Computed values

CsNb3O8 (P21/m), F on O's site / the study of a defect in HSE06 (on r²SCAN's structures) / HSE06-calculated depth ΔE of the deepest defect level from the closer of E$_c$ and E$_v$: 0.70 eV / HSE06 dopant donor ionization energy E$_C$ − E$_D$: 0.70 eV